With r²SCAN+rVV10, we obtain for Ba2TiSeS3 in Immm, #71 a DOS at EF of 0.034 per eV per atom.

With DFT (r2SCAN), we obtain for a dilute Zn solute in D022 TiAl3 in I4/mmm (remark: it replaces Al) an enthalpy of solution at saturation of 0.51 eV and a relaxation volume ΔV_rel of -1.0 Å³ per solute atom.

Calculations on MgFe2Cr3O8 in Cm, #8 with r²SCAN+U yield an energy separation to the next valence band of the same spin of 0.78 eV.

Calculations on K4YAc3O8 in R-3m with r²SCAN shifted to the HSE06 gap yield a refractive index perpendicular to the c axis at 589 nm of 1.89 and a refractive index nc at 589 nm of 1.80.

With PBE0, we obtain for the vacancy–Na complex (V_O–Na_Mg) in rock-salt magnesium monoxide a binding energy of the complex for Na_Mg (q = -1) + V_O (q = +2) → (Na_Mg-V_O) (q = +1) (positive = bound) of 1.31 eV, a binding energy of the complex for Na_Mg (q = -1) + V_O (q = +1) → (Na_Mg-V_O) (q = 0) (positive = bound) of 0.73 eV and a binding energy of the complex for Na_Mg (q = -1) + V_O (q = 0) → (Na_Mg-V_O) (q = -1) (positive = bound) of 0.07 eV.

With DFT (r2SCAN), we obtain for the (010) Y4RhPd3 surface in Pmm2, #25 (outermost layer Y2Pd2, subsurface Y2RhPd) a work function of 3.4 eV.

With DFT (r2SCAN), we obtain for VFeAs2 in Pmn21, #31 a DOS at EF of 0.25 per eV per atom.

With DFT (r2SCAN), we obtain for BAl4As4Sb in I-4m2, #119 an incompressibility of 77 GPa.

Calculations on WB in P21/m with DFT (r2SCAN) yield a length of lattice vector a of 3.164 Å, a b lattice parameter of 3.101 Å, a length of lattice vector c of 4.515 Å, a density of 15.58 g/cc, a mean NN distance of 2.095 Å and a W–neighbour distance averaged over the 7 closest atoms of 2.355 Å. As measured, WB (I41/amd) has a density of 15.734 g/cm³ (X-ray density).

With DFT (r2SCAN), we obtain for FeAgZn in P4/nmm, #129 a magnetic moment of 0.0 μ_B/atom.

With HSE06 with spin–orbit coupling, we obtain for electrons in ZrSnO3 in R-3 a S (900 K, doping 1e+18 cm⁻³) of -798 μV K⁻¹, a S (900 K, doping 1e+19 cm⁻³) of -600 μV K⁻¹, a S (900 K, doping 1e+20 cm⁻³) of -401 μV K⁻¹ and a S (900 K, doping 1e+21 cm⁻³) of -202 μV K⁻¹.

With r²SCAN shifted to the HSE06 gap, we obtain for Ta2Rh2InSb in I-42d, #122 a refractive index perpendicular to the c axis at 589 nm of 5.56 and a refractive index nc at 589 nm of 5.65.

With DFT (r2SCAN), we obtain for YCuTe2 in P3m1 an incompressibility of 54 GPa.

With DFT (r2SCAN), we obtain for Er4Ir7Ge6 in Im-3m, #229 a cell volume per atom of 17 Å^3/atom.

Calculations on Ru3Ir in Pmmn, #59 with DFT (r2SCAN) yield a λ at the reflectance dip of 690 nm and a dip reflectivity R_dip of 64 %.

With DFT (r2SCAN), we obtain for Ni5Al6O14 in Cmmm, #65 a cell volume per atom of 9 Å^3/atom.